Calculated properties

ZrReSi (P-62m, no. 189); MACE-MPA-0 (machine-learned potential); cell volume (Z = 3) 146.1 Å³
Ni6In2BiSb (P-6m2); MACE-MPA-0 (machine-learned potential); cell volume 163.2 Å³; number of atoms in the cell 10
W4Cr3 (R-3m, no. 166); PBEsol; cell volume (hexagonal axes, 21 atoms) 292.5 Å³; volume per atom 13.93 Å³
K2ThAu2Te4 (C2/m, no. 12); HSE06; cell volume (18 atoms) 630.9 Å³
Ni8CuAu3 (P-6m2, no. 187); EAM (force field); cell volume (Z = 1) 154.6 Å³; volume per atom 12.89 Å³
Si2CO2 (I-4m2); r2SCAN+rVV10; cell volume (10 atoms) 104.7 Å³
Mg6TiNb2Pb3 (C2/m, no. 12); PBEsol; cell volume (24 atoms) 481.7 Å³
Ta2CN (P3m1, no. 156); PBEsol; cell volume 53.11 Å³; number of formula units Z 1; volume per atom 13.28 Å³
α-MnMoO4 (C2/m); r2SCAN+U; cell volume (Z = 8) 690.2 Å³
ScRh4Al3 (P4/mmm, no. 123); r2SCAN; cell volume 111.8 Å³; number of atoms in the cell 8
TiFe2In (P4/mmm, no. 123); MACE-MPA-0 (machine-learned potential); cell volume 57.59 Å³; number of atoms in the cell 4; volume per atom 14.40 Å³
Pd3Ag (Cmmm, no. 65); PBEsol; cell volume 120.1 Å³; number of formula units Z 2